When the (0 1 0) SbAsSe3 surface in P21/c, no. 14 is calculated with r2SCAN+rVV10, the surface ionization potential (IP) is 5.48 eV.

We ran HSEsol on the (0 0 1) Fe13Si2 surface in C2/m, no. 12 (14.0 Å thick layer) (remark: doubtful) and found that its work function Φ is 3.79 eV.

We ran DFT-r2SCAN on PuO(CO3) in P63/mmc, no. 194 and found that its m*_DOS (electrons) is 11 mₑ, its effective density of states for electrons at T = 300 K is 9.2e+20 cm⁻³, its energy of the next same-spin conduction band above the lowest conduction band is 0.00 eV, its hole effective mass m_p* is 5.1 mₑ, its hole density-of-states effective mass is 9.1 mₑ and its effective DOS N_v (T = 300 K) is 6.9e+20 cm⁻³.

We ran r2SCAN+rVV10 on Tl3InSn3S8 in R-3m and found that its DOS(E_F) is 0.52 per eV per atom.

We ran HSE06+D3 on hydrogen iodide in Cmc21, no. 36 (at p = 1 GPa) and found that its calculated electronic band gap is 4.03 eV.

When La2Ir4GeP3 in P-4m2, no. 115 is calculated with DFT-r2SCAN, the partial DOS of La 5d states at E_F per eV and La atom is 0.69, the partial DOS of La 4f states at E_F per eV and La atom is 0.12, the partial DOS of Ir 5d states at E_F per eV and Ir atom is 0.43, the partial DOS of Ge 4s states at E_F per eV and Ge atom is 0.086, the partial DOS of Ge 4p states at E_F per eV and Ge atom is 0.34 and the partial DOS of P 3p states at E_F per eV and P atom is 0.29.

We ran DFT-r2SCAN on TbHoO2(OH)2 in Pm, no. 6 and found that its formation enthalpy is -2.90 eV per atom.

We ran r2SCAN+rVV10 on I4/mmm TiAl3(112) on Pna21 ZnSiN2(010) (remark: this method failed a lab check: work of separation) and found that its separation work is 2.54 J/m^2.

When lanthanum vanadate in P4/nbm, no. 125 is calculated with DFT-r2SCAN, the O rms vibrational amplitude per axis at 0 K is 5.9 pm, the O rms vibrational amplitude per axis at 300 K is 9.0 pm, the V rms vibrational amplitude per axis at 0 K is 3.9 pm, the V rms vibrational amplitude per axis at 300 K is 7.1 pm, the La rms vibrational amplitude per axis at 0 K is 3.3 pm and the La rms vibrational amplitude per axis at 300 K is 7.0 pm.

When BaSrZr2O6 in P4/mmm is calculated with DFT-PBEsol, the calculated lowest direct band-gap energy E_dir is 3.461 eV.

We ran HSE06 with spin–orbit coupling on hole carriers in Ag2ZnScF7 in Imm2, no. 44 (remark: The holes are so heavy that they may hop rather than move in bands, which the calculation assumes) and found that its Seebeck coefficient S at T = 300 K and doping concentration 1e+18 cm⁻³ is 783 μV/K, its Seebeck coefficient S at T = 300 K and doping concentration 1e+19 cm⁻³ is 584 μV/K, its Seebeck coefficient S at T = 300 K and doping concentration 1e+20 cm⁻³ is 386 μV/K and its Seebeck coefficient S at T = 300 K and doping concentration 1e+21 cm⁻³ is 189 μV/K.

We ran DFT-r2SCAN on the (0 0 1) Mg3Pd3Ga2 surface in Cmcm, no. 63 (6.5 Å thick layer) and found that its work function Φ is 4.27 eV.

We ran DFT-r2SCAN on Sr2Au2In in P4/mbm, no. 127 and found that its magnitude of C_Q(In) is 96.1 MHz and its highest nuclear quadrupole resonance frequency of indium is 16.0 MHz.

When Pt2Ga in Pmma is calculated with DFT-r2SCAN, the elastic shear modulus is 74.2 GPa, the tensile modulus is 199 GPa, the Poisson's ratio is 0.34, the ρ_calc is 17.1 g/cm3, the B is 211 GPa and the A^U is 0.24.

We ran DFT-PBEsol on the (10-10) U2Co3Si surface in P63/mmc, no. 194 (13.1 Å thick layer) and found that its D(E) averaged from about 0.2 eV below to about 0.2 eV above E_F is 1.660 states/eV per atom, its degree of spin polarisation around E_F is 10.19 % and its highest spin moment of any atom is 1.270 μB.

When the (1 1 2) LaAu2Ga2 surface in P4/nmm, no. 129 is calculated with DFT-r2SCAN, the γ_surf is 0.99 J/m^2.